Task: estimate the DD-r²SCANH result for As substituting for N (site 7 of 8) in YSc4Al3N8 in R3m (3.12% As).
Answer: computed width of the largest electronic gap close to E_F 1.053 eV and computed HOMO-LUMO gap 1.053 eV

Task: estimate the HSE06 with spin–orbit coupling result for trigonal Mo2Se3S in P3m1.
Answer: thermopower S (undoped, T = 600 K) -186 uV/K and thermopower S (undoped, T = 900 K) -113 uV/K

Task: estimate the r²SCAN with spin–orbit coupling result for electrons in stannite CuZn2GaSe4 in I-42m.
Answer: maximum S²σ/τ at 300 K 1.3 ×10¹⁰ W/(m K² s), maximum S²σ/τ at 600 K 3.5 ×10¹⁰ W/(m K² s) and maximum S²σ/τ at 900 K 6.3 ×10¹⁰ W/(m K² s)

Q: What does r2SCAN give for orthorhombic Ra2PtH6 in Cmce?
A: The m_h* along c is 0.50 m0, the hole effective mass along b is 0.51 m0 and the hole effective mass along [100] is 30 m0.

Q: What does r2SCAN give for TaW2Mo in Pmmm?
A: The absorption cross section per particle volume (C_abs/V) for a small sphere immersed in water, 400 to 700 nm is 11 μm²/μm³ and the absorption cross section per particle volume (C_abs/V) for a small sphere immersed in water, 700 to 1350 nm is 4.2 μm²/μm³.

Q: What does r2SCAN give for trigonal AlGeO3 in P-31m?
A: The r2SCAN high-frequency relative permittivity is 3.30.

Q: What does r²SCAN with spin–orbit coupling give for triclinic Ti2O(PO4)2·2H2O in P-1?
A: The spin splitting of the valence band is 0.00 meV, the valence-band spin-splitting coefficient α is 0.00 eV Å, the spin-splitting energy ΔE (CB) is 0.00 meV and the spin-splitting coefficient α_CB is 0.00 eV Å.

Task: estimate the r2SCAN result for trigonal V2Cd2C in P-3m1.
Answer: mean atomic volume 14.6 Å3/atom